First-principles data

Calculations on monoclinic Li2MgI4 (C2/m) with DFT-r2SCAN yield a lowest optical phonon at the zone centre (negative if imaginary) of 33.64 cm⁻¹.
Calculations on tetragonal Si2CGe (P-4m2) (-1.5% strain along the [100] axis, no transverse cell relaxation) with DFT-r2SCAN yield a lowest optical phonon at the zone centre (negative if imaginary) of 91.39 cm⁻¹.
With DFT-PBEsol, we obtain for rhombohedral NaLuTe2 (R-3m) a lowest optical phonon at the zone centre (negative if imaginary) of 94.54 cm⁻¹, a mean electronic relative permittivity of 7.861, a mean lattice thermal conductivity at 300 K of 1.831 W/(m K), a lattice thermal conductivity across the c axis at 300 K of 2.205 W/(m K), a lattice thermal conductivity along the c axis at 300 K of 1.083 W/(m K) and a mean lattice thermal conductivity at 300 K with a single isotope of each element of 1.847 W/(m K).
With MACE-MPA-0 (machine-learned potential), we obtain for MnNi7 (Fm-3m) (-0.75% biaxial strain in the (001) plane) a lowest optical phonon at the zone centre (negative if imaginary) of 123.5 cm⁻¹.
With PET-OMAD-S (machine-learned potential), we obtain for tetragonal TaRh (P4/mmm) a lowest optical phonon at the zone centre (negative if imaginary) of 140.4 cm⁻¹.
Calculations on tetragonal MgCu2SiS4 (I-42m) with DFT-r2SCAN yield a lowest optical phonon at the zone centre (negative if imaginary) of 86.66 cm⁻¹, a mean lattice thermal conductivity at 300 K of 5.851 W/(m K), a lattice thermal conductivity across the c axis at 300 K of 6.179 W/(m K), a lattice thermal conductivity along the c axis at 300 K of 5.194 W/(m K) and a mean lattice thermal conductivity at 300 K with a single isotope of each element of 5.897 W/(m K).
Calculations on tetragonal HfV3P2 (I4mm) (-1.5% equibiaxial strain in (110)) with PET-OMAD-S (machine-learned potential) yield a lowest optical phonon at the zone centre (negative if imaginary) of 125.1 cm⁻¹.
Calculations on tetragonal HgZn4STe4 (I-4) with MACE-MPA-0 (machine-learned potential) yield a lowest optical phonon at the zone centre (negative if imaginary) of 41.92 cm⁻¹.
Calculations on tetragonal MoSn2 (I4/mcm) with PET-OMAD-S (machine-learned potential) yield a lowest optical phonon at the zone centre (negative if imaginary) of 103.1 cm⁻¹.
Calculations on BaSr5SSe3Te2 (Cm) (-2.4% uniaxial strain along [100]) with DFT-PBEsol yield a lowest optical phonon at the zone centre (negative if imaginary) of 47.44 cm⁻¹.
Calculations on cubic BaSi2 (barium disilicide) (P4332) (+2.4% equibiaxial strain in (001)) with DFT-PBEsol yield a lowest optical phonon at the zone centre (negative if imaginary) of 53.06 cm⁻¹.
With HSE06+D3, we obtain for BF2 (P21/c) (at 2 GPa) (remark: doubtful: it relaxed to a cell whose proportions differ from the given one's by over 8%) a lowest optical phonon at the zone centre (negative if imaginary) of 58.54 cm⁻¹.
Calculations on monoclinic In3GaPSb3 (Pm) ([001]–[010] shear strain: +3%) with DFT-r2SCAN yield a lowest optical phonon at the zone centre (negative if imaginary) of 30.92 cm⁻¹.
Calculations on rhombohedral NaB2NbO6 (R-3) with MACE-MPA-0 (machine-learned potential) yield a lowest optical phonon at the zone centre (negative if imaginary) of 133.3 cm⁻¹.
With PET-OMat-S (machine-learned potential), we obtain for rhombohedral Pb8Si7C (R3m) a lowest optical phonon at the zone centre (negative if imaginary) of 14.07 cm⁻¹.
Calculations on rhombohedral Al6WO12 (R-3) (at a pressure of 4 GPa) with DFT-r2SCAN yield a lowest optical phonon at the zone centre (negative if imaginary) of 195.9 cm⁻¹, a mean electronic relative permittivity of 3.924, a long-wavelength refractive index (mean over directions) of 1.981 and a birefringence (extraordinary less ordinary index) of -0.036.